Compound & Theory & Remark & Result \\
\hline
P63/mmc C(0001) on P4/mcc TaTe4(100) & r2SCAN+rVV10 & - & work per unit area to separate the interface into two free surfaces 0.271 J m-2; shortest interatomic distance across the interface 3.54 angstrom; ΔΦ (C relative to TaTe4) -0.488 eV \\
CdZnTe2 (100) (P-4m2) [zincblende (110)]/Na3As (0001) (P63/mmc) junction & r2SCAN+rVV10 & - & work per unit area to separate the interface into two free surfaces 0.57 J m-2; shortest interatomic distance across the interface 2.60 angstrom; interfacial dipole energy 1.63 eV \\
NbB2 (10-11) (P6/mmm)/AgGaTe2 (110) (I-42d) junction & r2SCAN+rVV10 & this method failed a lab check: work of separation & work per unit area to separate the interface into two free surfaces 1.01 J m-2 \\
AlN (0001)A (P63mc)/WS2 (0001) (P63/mmc) junction & r2SCAN+rVV10 & - & work per unit area to separate the interface into two free surfaces 0.725 J m-2; shortest interatomic distance across the interface 2.57 angstrom; interfacial dipole energy 0.242 eV \\